Computed values

With GGA-PBEsol, we obtain for Ge2SSe3 [Cm, No. 8] a computed Eg^dir of 1.209 eV.
Calculations on CeSnO4 [P4/mmm, No. 123] with HSE yield a cell volume per atom of 12.0 Å³/atom.
Calculations on free carriers (electrons) in AuSbO3 [C2/m, No. 12] with r²SCAN + spin-orbit coupling (remark: The undoped crystal's own electrons and holes change the coefficient by 10 μV/K or more up to 10²⁰ per cm³ at 300 K, up to 10²⁰ at 600 K and up to 10²⁰ at 900 K, and the second set's often at heavier doping and lower temperature too. Those values hang on the overlap, and on giving electrons and holes the same relaxation time. r2SCAN can close a real gap. HSE06 gives these bands a gap of 0.44 eV) yield a highest power factor normalised by the relaxation time at 300 K of 3.9 ×10¹⁰ W/(m K² s), a highest power factor normalised by the relaxation time at 600 K of 7.4 ×10¹⁰ W/(m K² s) and a highest power factor normalised by the relaxation time at 900 K of 12 ×10¹⁰ W/(m K² s).
With r²SCAN, we obtain for Sr2NiZn2P3 [P6_3/mmc, No. 194] an average Bader charge of Sr of 1.41 e, an average Bader charge of Ni of -0.19 e, an average Bader charge of Zn of 0.62 e and an average Bader charge of P of -1.29 e.